DFT-r2SCAN predicts that orthorhombic C2LaMn [Pmc21] has a unit cell volume of 117.2 Å³ and a number of atoms in the cell of 8.
DFT-PBEsol gives orthorhombic ordered ZrSi1.5Ge0.5 [Amm2] a unit cell volume (12 atoms) of 200.2 Å³.
DFT-PBEsol gives rock-salt stannous sulfide [Fm-3m] a unit cell volume (8 atoms) of 189.6 Å³ and a volume per atom of 23.70 Å³.
DFT-r2SCAN predicts that Sr2BC2N2(CN) [Cmc21] has a unit cell volume of 601.2 Å³, a number of formula units Z of 4 and a volume per atom of 16.70 Å³.
r2SCAN+U predicts that Ti11IrO24 [P2] has a unit cell volume (Z = 1) of 371.2 Å³ and a volume per atom of 10.31 Å³.
DFT-r2SCAN predicts that orthorhombic BiIrO8Zn2 [Cmmm] has a unit cell volume (Z = 2) of 276.7 Å³ and a volume per atom of 11.53 Å³.
PBEsol+D3 gives NaOH [Pbcm] a unit cell volume (Z = 4) of 108.4 Å³.
DFT-r2SCAN predicts that WNi12Al3 [P4/mmm] has a unit cell volume of 177.9 Å³ and a number of formula units Z of 1.
r2SCAN+rVV10 gives hexagonal Ac5Pt3 [P63/mcm] a unit cell volume of 493.4 Å³, a number of atoms in the cell of 16 and a volume per atom of 30.84 Å³.
HSEsol predicts that triclinic As5Cd2GaSeSi2Zn [P1] has a unit cell volume of 277.3 Å³, a number of atoms in the cell of 12 and a volume per atom of 23.11 Å³.
DFT-HSE06 gives AgSbTe2 [R-3m] a unit cell volume (hexagonal axes, 12 atoms) of 337.8 Å³.
DFT-PBEsol gives hexagonal CoNi3 [P63/mmc] a unit cell volume of 83.31 Å³ and a number of atoms in the cell of 8.
DFT-r2SCAN predicts that tetragonal Au2La3Zn [P4/mmm] has a unit cell volume (Z = 1) of 160.0 Å³ and a volume per atom of 26.66 Å³.
DFT-r2SCAN predicts that monoclinic Cs2Ge2Se5 [P21/c] has a unit cell volume of 2809 Å³ and a number of atoms in the cell of 72.
DFT-PBEsol gives rhombohedral AgF2Rb [R-3m] a unit cell volume (hexagonal axes) of 296.4 Å³, a number of atoms in the cell of 12 and a volume per atom of 24.70 Å³.
MACE-MPA-0 (machine-learned potential) predicts that tetragonal Al4EuGeRhSi [I4/mmm] has a unit cell volume of 590.0 Å³ and a number of atoms in the cell of 32.